First-principles data

Formula	Space group	Case	Method	Isomer shift against a source of ¹⁸⁹Ir (Os) [mm/s]
CsLiOsCl6	P312	189Os Mössbauer spectrum	r2SCAN+rVV10	1.00